Simulation summary

crystal  symmetry  method  result
SnHfSr2O6  P4/mmm, no. 123  r²SCAN  unit cell volume (Z = 1) 136.8 Å³; volume per atom 13.68 Å³
face-centered cubic zirconium  -  optB88-vdW  unit cell volume 92.31 Å³; number of atoms in the cell 4
TaTi2GeSi5  C2, no. 5  HSE  unit-cell volume (18 atoms) 257.8 Å³
MgCa4Te4S  Immm, no. 71  mBEEF  unit cell volume 603.6 Å³; number of formula units Z 2; volume per atom 30.18 Å³
CoTa4C2  Cmcm, no. 63  revTPSS  cell volume (28 atoms) 363.7 Å³
SnCu3  P63/mmc, no. 194  GGA-PBEsol  cell volume V 110.9 Å³; number of atoms in the cell 8
ThMn7Ag8F48  P-1, no. 2  HSE  volume of the unit cell (Z = 1) 920.3 Å³; volume per atom 14.38 Å³
Ir4Zr3HfCa2  C222, no. 21  r²SCAN  volume of the conventional unit cell 446.2 Å³; number of formula units Z 2
Ga3Al2P4Sb  R3m, no. 160  r²SCAN  volume of the conventional unit cell (hexagonal axes) 658.4 Å³; number of formula units Z 3; volume per atom 21.95 Å³
LuSiGeNbO8  I-4m2, no. 119  rVV10  volume of the unit cell 280.0 Å³; number of atoms in the cell 24; volume per atom 11.67 Å³
DyPd4Si3  P4/mmm  r²SCAN  cell volume V (8 atoms) 130.2 Å³; volume per atom 16.27 Å³
L12 Mn3Ge  Pm-3m  PET-OMat-S (machine-learned potential)  unit cell volume 48.87 Å³; number of formula units Z 1; volume per atom 12.22 Å³